Computed values

orthorhombic Sr$_{3}$In$_{8}$Sn$_{3}$ in Immm by r2SCAN → unit-cell volume (28 atoms) 811.7 Å³, volume per atom 28.99 Å³
trigonal YAlN$_{2}$ in P3m1 by revPBE → conventional cell volume 58.76 Å³, number of formula units Z 1, volume per atom 14.69 Å³
orthorhombic Ca$_{3}$Pd$_{3}$Ga$_{8}$ in Immm by r2SCAN → volume of the unit cell 520.5 Å³, number of atoms in the cell 28
rhombohedral RbHf$_{4}$N$_{5}$ in R$\bar{3}$m by PBEsol → unit-cell volume (hexagonal axes) 390.3 Å³, number of formula units Z 3